First-principles data

Q: What does DFT (r2SCAN) give for Ba4Nb3O12 (P6_3mc)?
A: The dω/dP of the highest-frequency phonon is 3.0 cm-1/GPa, the Grüneisen parameter γ_i of the highest-wavenumber mode is 0.35, the smallest Gruneisen parameter of phonon modes at 50 cm-1 and above is -1.11 and the bulk modulus of elasticity is 98 GPa.

Q: What does DFT (r2SCAN) give for Rb2BeSiO4 (Fddd)?
A: The formation energy is -2.6 eV/atom.

Q: What does DFT (r2SCAN) give for CrIrO4 (Cmmm)?
A: The formation energy is -1.6 eV/atom.

Task: estimate the r2SCAN+rVV10 result for CdBiSb (C2).
Answer: G 12.4 GPa, E-modulus 33.2 GPa, Poisson's ratio 0.34, crystallographic density D_x 7.98 g/cm3, K 33.2 GPa and universal anisotropy 5.5